{"formula": "LaTlSe₂", "sg": "P6₃/mmc", "xc": "PET-OMAD-S (machine-learned potential)", "lowest zone-center optical phonon frequency (negative if imaginary) [cm-1]": 32.73}
{"formula": "Mg₂ZnO₃", "sg": "Immm", "case": "+2.4% [010]/[100] shear strain", "xc": "DFT (PBEsol)", "lowest zone-center optical phonon frequency (negative if imaginary) [cm-1]": 158.9, "lattice thermal conductivity at 300 K, averaged over x, y and z [W/m-K]": 15.90, "directionally averaged lattice thermal conductivity at 300 K without isotope scattering [W/m-K]": 16.29}
{"formula": "La₂ScInO₆", "sg": "R3̄", "case": "in the La₂AlInO₆ lattice", "xc": "SevenNet-0+D3(BJ) (machine-learned potential)", "lowest zone-center optical phonon frequency (negative if imaginary) [cm-1]": -79.15}
{"formula": "BaSi (barium monosilicide)", "sg": "Cmcm", "xc": "HISS", "lowest zone-center optical phonon frequency (negative if imaginary) [cm-1]": 81.33}
{"formula": "Rh2O3(II)-type alumina", "xc": "DFT (r2SCAN)", "lowest zone-center optical phonon frequency (negative if imaginary) [cm-1]": 214.4, "direction-averaged optical dielectric constant": 3.184, "static refractive index n(0) averaged over directions": 1.784, "lab value": "Al2O3 (R-3c): electronic permittivity = 3.1 (single crystal, 300 K); Al2O3 (phase not stated): refractive index = 1.76 (at 760 nm)"}
{"formula": "NaMgAsI₆", "sg": "P312", "xc": "SevenNet-l3i5+D3(BJ) (machine-learned potential)", "lowest zone-center optical phonon frequency (negative if imaginary) [cm-1]": 27.25}
{"formula": "B11 TiAu", "sg": "P4/nmm", "xc": "DFT (PBEsol)", "lowest zone-center optical phonon frequency (negative if imaginary) [cm-1]": 105.1}
{"formula": "Au₃Cu", "sg": "Pm3̄m", "case": "under biaxial strain of +2% in the (110) plane, other dimensions fixed", "xc": "hybrid DFT (HSE06)", "lowest zone-center optical phonon frequency (negative if imaginary) [cm-1]": 73.39}
{"formula": "monoclinic HfO2", "sg": "P21/c", "case": "+2% uniaxial strain along [001]", "xc": "DFT (PBEsol)", "lowest zone-center optical phonon frequency (negative if imaginary) [cm-1]": 105.3, "lattice thermal conductivity at 300 K, averaged over x, y and z [W/m-K]": 11.59, "directionally averaged lattice thermal conductivity at 300 K without isotope scattering [W/m-K]": 11.63, "lab value": "unstrained HfO2 (monoclinic, P21/c): thermal conductivity = 1.14 W/(m K)"}
{"formula": "LaZrBiO₆", "sg": "P312", "case": "in the LaZrSbO₆ lattice", "xc": "DFT (r2SCAN)", "lowest zone-center optical phonon frequency (negative if imaginary) [cm-1]": 68.34, "direction-averaged optical dielectric constant": 4.375, "static refractive index n(0) averaged over directions": 2.092, "Δn (ne − no)": -0.195}
{"formula": "ordered PbSe₀.₅Te₀.₅", "sg": "R3̄m", "xc": "GFN1-xTB (tight binding)", "lowest zone-center optical phonon frequency (negative if imaginary) [cm-1]": -44.89}
{"formula": "V₂W", "sg": "I4/mmm", "xc": "MACE-MPA-0 (machine-learned potential)", "lowest zone-center optical phonon frequency (negative if imaginary) [cm-1]": 175.9}